First-principles data

r²SCAN run on Cr2MoWN4 (P2/m) finished: cell volume = 72.48 Å³, number of formula units Z = 1
r2SCAN+D4 run on Bi2O8SSb4 (P-1) finished: cell volume = 267.2 Å³, number of atoms in the cell = 15, volume per atom = 17.81 Å³
r²SCAN run on AsCsO2 (Pbcm) finished: cell volume = 363.5 Å³, number of atoms in the cell = 16
PBEsol run on Sr2NbSnO6 (I4/m) finished: cell volume = 273.3 Å³, number of atoms in the cell = 20
rMS-RPBEl run on CaInZn (I4/mmm) finished: cell volume = 310.8 Å³, number of atoms in the cell = 12
HSE06 run on O48PdSn15Ti8 (Cmm2) finished: cell volume = 1639 Å³, number of atoms in the cell = 144, volume per atom = 11.38 Å³
HSE06 run on GeS2 (I-42d) finished: cell volume = 296.2 Å³, number of formula units Z = 4
r2SCAN+U run on Cs3F16Mn4 (P-1) finished: cell volume = 395.4 Å³, number of atoms in the cell = 23
HSE06 run on NaInAsH (P63mc) finished: cell volume (8 atoms) = 172.3 Å³
r²SCAN run on ScMn2Ga5 (I4/mmm) finished: cell volume (Z = 2) = 248.6 Å³
PBEsol run on Mo2Nb (Fd-3m) finished: cell volume = 401.7 Å³, number of formula units Z = 8
LDA run on AsAuO4 (C2/c) finished: cell volume (Z = 4) = 351.6 Å³
BLYP+D3(BJ)+SOC run on Cd4SeTe3 (P-43m) finished: cell volume (8 atoms) = 263.7 Å³
r²SCAN run on F2OTe (P2_1) finished: cell volume = 245.6 Å³, number of atoms in the cell = 16
MACE-MPA-0 (machine-learned potential) run on Mg2SeTe (R-3m) finished: cell volume (hexagonal axes) = 282.9 Å³, number of atoms in the cell = 12
r²SCAN run on AlOs2Ti (Fm-3m) finished: cell volume = 225.3 Å³, number of atoms in the cell = 16
HISS run on CoPtNi2Al4 (I4mm) finished: cell volume = 194.7 Å³, number of atoms in the cell = 16
PBEsol run on trirutile-type NiO6Sb2 finished: cell volume = 201.2 Å³, number of formula units Z = 2
HSEsol run on PbSnTe2 (P4/mmm) finished: cell volume = 129.1 Å³, number of atoms in the cell = 4, volume per atom = 32.28 Å³
r²SCAN run on Dy3Mg8 (R-3m) finished: cell volume (hexagonal axes) = 811.8 Å³, number of formula units Z = 3
r²SCAN run on B14C12N13 (P-3) finished: cell volume (78 atoms) = 741.0 Å³
PBEsol+D3(BJ) run on Al2AsGa2P3 (Amm2) finished: cell volume = 330.1 Å³, number of atoms in the cell = 16
HSE06 run on Cu2S4ZnZr (Pmn2_1) finished: cell volume = 325.4 Å³, number of formula units Z = 2
HSE06 run on AlGa2Sb3 (P3m1) finished: cell volume (12 atoms) = 348.8 Å³, volume per atom = 29.07 Å³